DFT results

[r²SCAN] Sr21Sm2O24 [P2/m]: cell volume V = 814.0 Å³, number of atoms in the cell = 47
[SevenNet-l3i5 (machine-learned potential)] BaSnO3 [Cmcm]: unit cell volume (Z = 4) = 304.2 Å³
[PET-MAD-S 1.6+D3(BJ) (machine-learned potential)] InGa2Sb3 [Cm]: volume of the conventional unit cell (24 atoms) = 729.6 Å³
[LDA] TaMo [Cmmm]: cell volume V = 63.98 Å³, number of formula units Z = 2, volume per atom = 15.99 Å³